At the OFR2 level, TaFeNi2 (P4/mmm) shows a total spin moment of 0.87 μB per formula unit.

According to DFT (r2SCAN), monoclinic Zn4CrSe5 (Cm, no. 8) has a magnetic moment of 4.0 μB/formula unit.

According to r2SCAN+U, LiNi2Fe3O4(BO3)2 (Pbam) has a net magnetic moment per f.u. of 0.00 μ_B.

According to DFT (r2SCAN), cubic Cu2Be (Fm-3m, no. 225) has a magnetic moment of 0.00 μB per formula unit.

At the r2SCAN+D4 level, PBr2Cl11 (C2) shows a magnetic moment of 0.00 μB per formula unit.

At the DFT (r2SCAN) level, La3MnSb5 (P63/mcm) shows a magnetic moment of 3.87 μB per formula unit.

According to DFT (r2SCAN), hexagonal Nb36ZnGa17C18 (P-6m2, no. 187) has a total magnetic moment per formula unit of 0.00 μB.

At the r2SCAN+rVV10 level, trigonal Tl2S (P-3m1, no. 164) shows a total spin moment of 0.00 μB/formula unit.